[r2SCAN] FeLaNi2 in C2/m: largest atomic moment = 2.82 μB, magnetisation = 0.52 T, size of the spin polarisation at Fermi level = 32 %, lead of parallel spins over the best other order = 40 meV per magnetic atom
[r2SCAN] MgZr2C in P63/mmc: largest atomic moment = 0.02 μB, magnetisation = 0.02 T, size of the spin polarisation at Fermi level = 17 %
[r2SCAN+U] Cl4GeMn in Fdd2: largest atomic moment = 4.50 μB, magnetisation = 0.00 T, lead of parallel spins over the best other order = -15 meV per magnetic atom
[r2SCAN+rVV10] PuOF2 in Cmc21: largest atomic moment = 3.53 μB, magnetisation = 0.00 T